Cd4STe3 in Pmn21 / optPBE-vdW / unit-cell volume 540.8 Å³ / number of formula units Z 2
Ag2Au7In2 in Immm / r2SCAN meta-GGA / volume of the conventional unit cell 417.1 Å³ / number of atoms in the cell 22